Calculated properties

compound; space group; system; theory; remark; defect formation energy with EF halfway between the VBM and CBM [eV]
monoclinic C17H17O5P; P2_1; vacant H site, 2a site at x = 0.45, y = 0.4, z = 0.39, in equilibrium with the competing phases the host would decompose into; r²SCAN+rVV10 with HSE06 band edges; further charges may be stable; 2.30